rhombohedral Rb₄LaNp₃S₈ (R3̄m)
functional: r2SCAN+rVV10
saturation magnetization: 0.30 T

LaCrF6 (R-3m)
functional: r2SCAN+U
saturation magnetization: 0.36 T

C12H12CuN2O8 (P-1)
functional: r2SCAN+rVV10
saturation magnetization: 0.037 T

monoclinic Gd₂CoSi₂ (C2/m)
functional: r²SCAN
saturation magnetization: 1.68 T
electron spin polarisation at ε_F: 22 %

CsYMnI6 (P312)
functional: r2SCAN+U+rVV10
saturation magnetization: 0.14 T

tetragonal Zr₃Pd₂Zn (P4mm)
functional: r²SCAN
saturation magnetization: 0.063 T
electron spin polarisation at ε_F: -22 %

Pd3Ag2 (R-3m)
functional: r²SCAN
saturation magnetization: 0.10 T
electron spin polarisation at ε_F: -51 %

Ce3Al2I2 (C2/m)
functional: r2SCAN+rVV10
saturation magnetization: 0.24 T
electron spin polarisation at ε_F: 8 %

monoclinic PuOF₂ (C2/c)
functional: r2SCAN+U
saturation magnetization: 0.72 T

tetragonal La₄Bi₂Sb (I4̄2d)
functional: r2SCAN+rVV10
saturation magnetization: 0.11 T
electron spin polarisation at ε_F: -20 %

triclinic Cr₃Ti(PO₄)₆ (P1)
functional: r2SCAN+U
saturation magnetization: 0.11 T

hexagonal Y₅Sn₃C (P6₃/mcm)
functional: r²SCAN
saturation magnetization: 0.026 T
electron spin polarisation at ε_F: 0.0 %

C20H30MnN16O4S2 (P-1)
functional: r2SCAN+rVV10
saturation magnetization: 0.080 T

tetragonal Sc₃Fe₂Zn (P4/mmm)
functional: r²SCAN
saturation magnetization: 0.34 T
electron spin polarisation at ε_F: 8 %

BaYCoMnO5 (Cm)
functional: r2SCAN+U
saturation magnetization: 0.16 T
electron spin polarisation at ε_F: 38 %

hexagonal CeMgAg (P6̄2m)
functional: r²SCAN
saturation magnetization: 0.22 T
electron spin polarisation at ε_F: 21 %